Simulation summary

crystal, symmetry, method, result
Mg3Ga6Al, "Immm, No. 71", r2SCAN meta-GGA, "ε″ (interband, 0.5 eV) 124; ε″ (interband, 0.75 eV) 115; ε″ (interband, 1 eV) 85; ε″ (interband, 1.25 eV) 55; ε″ (interband, 1.5 eV) 50; ε″ (interband, 2 eV) 34"
NbMnB, "P-62m, No. 189", r2SCAN meta-GGA, "ε″ (interband, 0.5 eV) 28; ε″ (interband, 0.75 eV) 17; ε″ (interband, 1 eV) 24; ε″ (interband, 1.25 eV) 26; ε″ (interband, 1.5 eV) 30; ε″ (interband, 2 eV) 40"
Ga3Al5, Fmmm, r2SCAN meta-GGA, "ε″ (interband, 3 eV) 5.1; ε″ (interband, 5 eV) 1.0"
HfNb2Ga4, "I4/mmm, No. 139", r2SCAN meta-GGA, "ε″ (interband, 3 eV) 17; ε″ (interband, 5 eV) 12"
Sc4AuPSe2, P2/m, r2SCAN meta-GGA, "ε″ (interband, 0.5 eV) 51; ε″ (interband, 0.75 eV) 36; ε″ (interband, 1 eV) 16; ε″ (interband, 1.25 eV) 12; ε″ (interband, 1.5 eV) 10; ε″ (interband, 2 eV) 8.8"
CuAg2Au, "P4/nmm, No. 129", r2SCAN meta-GGA, "ε″ (interband, 3 eV) 5.1; ε″ (interband, 5 eV) 4.4"
YZrGe, "P4/nmm, No. 129", r2SCAN meta-GGA, "ε″ (interband, 3 eV) 13; ε″ (interband, 5 eV) 8.5"
YSn2Bi, "P4/mmm, No. 123", r2SCAN+rVV10, "ε″ (interband, 0.5 eV) 76; ε″ (interband, 0.75 eV) 76; ε″ (interband, 1 eV) 56; ε″ (interband, 1.25 eV) 37; ε″ (interband, 1.5 eV) 30; ε″ (interband, 2 eV) 25"
Mg3Ga2, R-3c, r2SCAN meta-GGA, "ε″ (interband, 3 eV) 11; ε″ (interband, 5 eV) 2.2"
BaNi2Si2, "Cmcm, No. 63", r2SCAN meta-GGA, "ε″ (interband, 0.5 eV) 21; ε″ (interband, 0.75 eV) 16; ε″ (interband, 1 eV) 14; ε″ (interband, 1.25 eV) 24; ε″ (interband, 1.5 eV) 22; ε″ (interband, 2 eV) 14"
Sr2Cu4ZnGa3, "P-4m2, No. 115", r2SCAN meta-GGA, "ε″ (interband, 0.5 eV) 59; ε″ (interband, 0.75 eV) 40; ε″ (interband, 1 eV) 38; ε″ (interband, 1.25 eV) 31; ε″ (interband, 1.5 eV) 22; ε″ (interband, 2 eV) 16"
La2Y2Si2O, I4/mmm, r2SCAN meta-GGA, "ε″ (interband, 3 eV) 11; ε″ (interband, 5 eV) 7.2"
Ni2InTe3, "P-3m1, No. 164", r2SCAN+rVV10, "ε″ (interband, 3 eV) 12; ε″ (interband, 5 eV) 7.0"
W2RhIr, Pmmm, r2SCAN meta-GGA, "ε″ (interband, 3 eV) 23; ε″ (interband, 5 eV) 14"
La2Rh4AuGe3, "P-4m2, No. 115", r2SCAN meta-GGA, "ε″ (interband, 3 eV) 13; ε″ (interband, 5 eV) 7.9"
IrPt4Cu3, "I4/mmm, No. 139", r2SCAN meta-GGA, "ε″ (interband, 0.5 eV) 131; ε″ (interband, 0.75 eV) 77; ε″ (interband, 1 eV) 71; ε″ (interband, 1.25 eV) 82; ε″ (interband, 1.5 eV) 48; ε″ (interband, 2 eV) 26"
Ba3Ag2Sn2, "C2/m, No. 12", r2SCAN meta-GGA, "ε″ (interband, 0.5 eV) 17; ε″ (interband, 0.75 eV) 14; ε″ (interband, 1 eV) 15; ε″ (interband, 1.25 eV) 15; ε″ (interband, 1.5 eV) 14; ε″ (interband, 2 eV) 15"
LaSc2In3, P4/mmm, r2SCAN meta-GGA, "ε″ (interband, 3 eV) 14; ε″ (interband, 5 eV) 9.4"
Fe3Al, Immm, r2SCAN meta-GGA, "ε″ (interband, 3 eV) 12; ε″ (interband, 5 eV) 6.7"
V4AuGeN2, "P-6m2, No. 187", r2SCAN meta-GGA, "ε″ (interband, 0.5 eV) 73; ε″ (interband, 0.75 eV) 58; ε″ (interband, 1 eV) 50; ε″ (interband, 1.25 eV) 49; ε″ (interband, 1.5 eV) 35; ε″ (interband, 2 eV) 24"
Ca2CuSn, "P4/mmm, No. 123", r2SCAN meta-GGA, "ε″ (interband, 0.5 eV) 46; ε″ (interband, 0.75 eV) 30; ε″ (interband, 1 eV) 16; ε″ (interband, 1.25 eV) 14; ε″ (interband, 1.5 eV) 11; ε″ (interband, 2 eV) 13"
VRu3Si, Cmcm, r2SCAN meta-GGA, "ε″ (interband, 3 eV) 28; ε″ (interband, 5 eV) 11"
LaSe2S, "Cmcm, No. 63", r2SCAN+rVV10, "ε″ (interband, 3 eV) 1.9; ε″ (interband, 5 eV) 6.2"
Mg2In, "Pmmn, No. 59", r2SCAN meta-GGA, "ε″ (interband, 0.5 eV) 43; ε″ (interband, 0.75 eV) 28; ε″ (interband, 1 eV) 25; ε″ (interband, 1.25 eV) 53; ε″ (interband, 1.5 eV) 81; ε″ (interband, 2 eV) 31"